Calculations on Hf3Ta2VN6 (P3m1) with SevenNet-l3i5 (machine-learned potential) yield a unit cell volume of 130.9 Å³ and a number of atoms in the cell of 12. With r²SCAN+rVV10+SOC, we obtain for Sn2PtSSe5 (P3m1) a conventional cell volume of 216.2 Å³ and a number of formula units Z of 1. Calculations on BaAl2PbSi (P3m1) with DFT (PBE) yield a unit cell volume (5 atoms) of 140.3 Å³. With PET-MAD-S 1.6+D3(BJ) (machine-learned potential), we obtain for BaHgF2Cl2 (R-3m) a unit cell volume (hexagonal axes) of 457.1 Å³ and a number of atoms in the cell of 18. Calculations on ZrPt3S3Se5 (Pm) with HSE06+D3(BJ) yield a unit cell volume of 242.0 Å³ and a number of formula units Z of 1. Calculations on MnFe4Co2 (R-3m) with r2SCAN meta-GGA yield a cell volume V (hexagonal axes, 21 atoms) of 245.1 Å³. With r2SCAN meta-GGA, we obtain for Ti4NbC2N3 (R3m) a unit cell volume (hexagonal axes) of 300.9 Å³ and a number of formula units Z of 3. Calculations on Ga4Al3P3Sb4 (R3m) with HSE06 hybrid DFT yield a unit cell volume (hexagonal axes, Z = 3) of 1060 Å³ and a volume per atom of 25.24 Å³. Calculations on KBaNbO4 (Pnma) with r2SCAN meta-GGA yield a unit cell volume (28 atoms) of 529.2 Å³. Calculations on CoNiP4 (P21/c) with r2SCAN meta-GGA yield a cell volume V (12 atoms) of 160.0 Å³. With r2SCAN meta-GGA, we obtain for Cu10AlIn (P-62m) a cell volume V of 149.7 Å³ and a number of atoms in the cell of 12. With HSE06 hybrid DFT, we obtain for BaSrAu2P2 (I-4m2) a unit cell volume of 293.9 Å³ and a number of formula units Z of 2.